{"formula": "rhodium metal (Rh)", "sg": "#194", "xc": "MEAM (force field)", "unit cell volume [Å³]": 54.90, "number of atoms in the cell": 4}
{"formula": "TiZr3Co4", "sg": "#47", "xc": "PET-OMat-S (machine-learned potential)", "unit cell volume [Å³]": 124.2, "number of formula units Z": 1}
{"formula": "Ruddlesden–Popper NaPrTiO4", "xc": "GGA-PBEsol", "unit cell volume [Å³]": 177.7, "number of atoms in the cell": 14, "volume per atom [Å³]": 12.69}
{"formula": "FeCo3Ni2", "sg": "#2", "xc": "MACE-MPA-0 (machine-learned potential)", "unit cell volume [Å³]": 133.4, "number of atoms in the cell": 12}
{"formula": "BaSrPb2Br8", "sg": "#2", "xc": "r²SCAN+rVV10+SOC", "unit cell volume [Å³]": 443.2, "number of formula units Z": 1}
{"formula": "Mn3As2", "sg": "#12", "xc": "r²SCAN", "unit cell volume [Å³]": 341.4, "number of atoms in the cell": 20}
{"formula": "Mo3Be", "sg": "#223", "xc": "GGA-PBE", "unit cell volume [Å³]": 113.3, "number of atoms in the cell": 8}
{"formula": "Sr3TaNb2O9", "sg": "#164", "xc": "MACE-MPA-0 (machine-learned potential)", "unit cell volume [Å³]": 202.9, "number of formula units Z": 1}
{"formula": "CaSiS3", "sg": "#221", "xc": "HISS", "unit cell volume [Å³]": 94.95, "number of atoms in the cell": 5, "volume per atom [Å³]": 18.99}
{"formula": "B1 aluminum nitride", "xc": "r²SCAN+rVV10", "unit cell volume [Å³]": 65.60, "number of formula units Z": 4}
{"formula": "Pt3TlAs", "sg": "#99", "xc": "r²SCAN", "unit cell volume (Z = 1) [Å³]": 94.55, "volume per atom [Å³]": 18.91}
{"formula": "Ba2AlSi", "sg": "#11", "xc": "r²SCAN", "unit cell volume [Å³]": 278.8, "number of formula units Z": 2}